{"formula": "La3RhPt", "sg": "P2_1/m, no. 11", "xc": "r²SCAN", "44 component of the elastic stiffness tensor in Voigt notation [GPa]": 22.9, "55 component of the elastic stiffness tensor in Voigt notation [GPa]": 18.9, "66 component of the elastic stiffness tensor in Voigt notation [GPa]": 12.1, "15 component of the elastic stiffness tensor in Voigt notation [GPa]": -0.4, "25 component of the elastic stiffness tensor in Voigt notation [GPa]": -3.5, "35 component of the elastic stiffness tensor in Voigt notation [GPa]": 4.1}
{"formula": "La4Cu3Ag", "sg": "Pmm2, no. 25", "xc": "r²SCAN", "electron occupation of the 5d subshell per lanthanum atom": 2.3, "mean energy of the filled lanthanum 5d states measured from the Fermi level [eV]": -1.63, "electron occupation of the 4f subshell per lanthanum atom": 0.1, "mean energy of the filled lanthanum 4f states measured from the Fermi level [eV]": -1.49, "electron occupation of the 3d subshell per copper atom": 9.7, "mean energy of the filled copper 3d states measured from the Fermi level [eV]": -3.19}
{"formula": "ZrPdAuIn", "sg": "F-43m, no. 216", "case": "-1% (111) biaxial strain", "xc": "HSE", "density of states within about 0.2 eV of the Fermi energy [states/eV per atom]": 0.315, "average v_F [10⁵ m/s]": 7.845}
{"formula": "copper indium telluride", "sg": "Pmn2_1, no. 31", "xc": "PET-MAD-S 1.6 (machine-learned potential)", "lowest ω_opt(Γ) (< 0 if imaginary) [cm-1]": 37.70, "lattice thermal conductivity at 300 K, averaged over x, y and z [W/m-K]": 4.330, "orientation-averaged phonon thermal conductivity at 300 K for isotopically pure material [W/m-K]": 4.364, "lab value": "CuInTe2 (chalcopyrite, I-42d): thermal conductivity = 4.9 W/(m K) (300 K)"}
{"formula": "TlHoF6", "sg": "R-3, no. 148", "xc": "r²SCAN", "hole eff. mass (ab plane) [m_0]": 1.8, "hole eff. mass (c direction) [m_0]": 1.6}
{"formula": "Rb2Na3InBr6", "sg": "C2/m", "xc": "r²SCAN + SOC", "hole-band spin splitting [meV]": 0.00, "coefficient α of the SOC-induced valence-band spin splitting [eV Å]": 0.00, "spin splitting of the conduction band [meV]": 0.00, "spin-splitting strength α in the conduction band [eV Å]": 0.00}
{"formula": "Rb2V2Br3Cl3", "sg": "Pm, no. 6", "xc": "mTASK", "remark": "not the ground state", "net spin moment [μ_B/atom]": 0.60}
{"formula": "PdNi2AgSn2", "sg": "Cmmm, no. 65", "xc": "r²SCAN", "lowest ω_opt(Γ) (< 0 if imaginary) [cm-1]": 34.02}
{"formula": "CoRhAs2", "sg": "Pmc2_1, no. 26", "xc": "GGA-PBEsol", "density of states within about 0.2 eV of the Fermi energy [states/eV per atom]": 0.496, "G_VRH [GPa]": 78.03, "aggregate Young's modulus Y (VRH) [GPa]": 204.6, "energy difference ΔE with respect to the P21/m phase [meV atom⁻¹]": 2.07, "ν_H": 0.311, "polycrystalline longitudinal sound velocity [km/s]": 5.561}
{"formula": "AuSi", "sg": "Imma, no. 74", "xc": "r²SCAN", "net spin moment [μ_B/atom]": 0.00}
{"formula": "calcium nitride", "sg": "P-3m1, no. 164", "case": "-2.4% (10-10) biaxial strain", "xc": "HSE", "c [Å]": 6.472, "theoretical density [g/cm³]": 2.894, "mean nearest-neighbor separation [Å]": 2.397, "distance from calcium to the closest atom in its first coordination shell [Å]": 2.333, "longest Ca–X distance (X = first-shell neighbor) [Å]": 2.918, "relative change in the (10-10) interplanar spacing [%]": 3.752, "lab value": "unstrained Ca3N2 (α, Ia-3): density = 2.67 g/cm³ (X-ray)"}
{"formula": "ordered In2Se0.5S2.5", "sg": "Pmmn, no. 59", "xc": "HSE", "calculated lowest direct bandgap [eV]": 1.27, "calculated band-gap energy (incl. SOC) [eV]": 1.27}